Calculated properties

compound	symmetry	functional	remark	result
Ce6Mg23C	Fm-3m	r2SCAN	-	density 3.10 g/cm³
amorphous Ag0.15Te0.25Se0.6	-	r2SCAN+rVV10	a learned potential made the glass	density 5.58 g/cm³
ordered Hf0.875Zr0.125O2	I-4m2	r2SCAN+rVV10	-	density 10.03 g/cm³; energy above competing phases 39 meV/atom; cohesive energy 7.92 eV/atom
Pd2PtCd2S8	C2/m	r2SCAN	-	density 5.536 g/cm³; mean distance to the nearest neighbour 2.409 Å; lattice constant a 12.13 Å; lattice constant b 7.218 Å; lattice constant c 6.249 Å; β of the conventional cell 102.8 °